According to r2SCAN, the hexagonal Mn-Pd compound Mn$_{3}$Pd(30$\bar{3}$1) surface in P6$_{3}$/mmc has an electron work function of 4.24 eV.
According to PBEsol, the (100) surface of Ta2InSe2S2 in Imm2 (5.1 Å film) (remark: doubtful) has an electron work function of 4.47 eV.
At the r2SCAN level, the (02-1) surface of Ti2Ta4Nb5 in P-1 shows an electron work function of 4.42 eV.
According to r2SCAN, a (001)-oriented surface of tetragonal Ir$_{2}$NiSi (iridium nickel silicide) in I4/mcm (terminated by NiSi over 2 Ir) has an electron work function of 4.56 eV.
At the LDA level, an atomically thin sheet of 1T-tantalum carbosulfide (1-layer slab) shows an electron work function of 5.61 eV.
At the r2SCAN level, the cubic Sc-Rh-Al compound Sc$_{6}$Rh$_{7}$Al$_{16}$(111) surface in Fm$\bar{3}$m (terminated by 3 Al over Rh$_{4}$Al$_{2}$) shows an electron work function of 4.44 eV.
At the HSE06 level, the (0001) surface of Mg3Hf3Zr in P63/m (7.4 Å film) shows an electron work function of 3.99 eV.
According to EV93, the orthorhombic Ru$_{2}$LaGeN(100) surface in Cmcm (film 3.9 angstroms in thickness) has an electron work function of 3.31 eV.
At the WC level, the rhombohedral In-Sn compound In$_{6}$Sn$_{7}$(10$\bar{1}$1) surface in R$\bar{3}$m (film 10.9 angstroms in thickness) (remark: doubtful: the cells may differ in a second way, such as a distortion that only some of them made, so their differences needn't come from the stated change) shows an electron work function of 3.96 eV.
According to r2SCAN, the hexagonal Ti-Fe-Ga compound Ti$_{3}$Fe$_{2}$Ga$_{3}$(11$\bar{2}$0) surface in P$\bar{6}$2m (terminated by 2 Fe over Ti) has an electron work function of 4.11 eV.
At the r2SCAN level, a (021)-oriented surface of monoclinic Pt$_{5}$Ge (platinum germanide) in C2/m shows an electron work function of 5.31 eV.
At the r2SCAN level, the tetragonal Ti$_{4}$CO(101) surface in I4$_{1}$md (terminated by Ti over Ti$_{2}$O, Ti and C) shows an electron work function of 4.03 eV.